Computed values

At the r2SCAN level, Al alloyed with Li (T = 700 K) shows a free energy of grain boundary segregation of -0.209 eV, a segregation energy at the most favourable site of -0.215 eV and a change in crystal volume due to one solute atom of 0.277 Å3.